Simulation summary

We ran r2SCAN shifted to the HSE06 gap on monoclinic TiNa₂Te₃O₁₂ (space group C2/m) and found that its index of refraction at 589 nm almost perpendicular to the ab-plane is 1.86, its refractive index for 589 nm light polarised parallel to the b-axis is 1.87 and its n (λ = 589 nm, E at 9° to a) is 1.96. We ran r2SCAN+rVV10 shifted to the HSE06 gap on monoclinic YNd₂Tl₃Te₆ (space group C2/m) and found that its refractive index for 589 nm light polarised parallel to the b-axis is 3.52, its refractive index along the a axis at 589 nm is 3.52 and its refractive index along c* at a wavelength of 589 nm is 3.55. When monoclinic PaCdRb₂Se₄ (space group P2/m) is calculated with r2SCAN+rVV10 shifted to the HSE06 gap, the index of refraction at 589 nm almost perpendicular to the ab-plane is 2.25, the n (λ = 589 nm, E at 5° to a) is 2.40 and the refractive index for 589 nm light polarised parallel to the b-axis is 2.44. We ran r2SCAN+U shifted to the HSE06 gap on monoclinic VK₂F₆ (space group C2/m) and found that its 589 nm refractive index for polarization 27° off the c-axis is 1.53, its n (λ = 589 nm, E at 27° to a) is 1.56 and its refractive index for 589 nm light polarised parallel to the b-axis is 1.56. We ran r2SCAN+U+rVV10 shifted to the HSE06 gap on CsPbMn2Cl8 (space group P-3) and found that its n_o(589 nm) is 1.65 and its c-axis refractive index at 589 nm is 1.94. We ran r2SCAN shifted to the HSE06 gap with spin–orbit coupling on monoclinic TaBiBa₂S₆ (space group C2/m) and found that its n(589 nm) nearly ⊥ bc is 3.74, its refractive index for 589 nm light polarised parallel to the b-axis is 3.78 and its 589 nm refractive index for polarization 5° off the c-axis is 4.01. When monoclinic AgCa₂P (space group P2₁/m) is calculated with r2SCAN shifted to the HSE06 gap, the n(589 nm) nearly ⊥ bc is 2.74, the 589 nm refractive index for polarization 3° off the c-axis is 2.79 and the refractive index for 589 nm light polarised parallel to the b-axis is 4.49. When AgH4F5 (space group I41/a) is calculated with r2SCAN shifted to the HSE06 gap, the n_o(589 nm) is 1.40 and the c-axis refractive index at 589 nm is 1.39.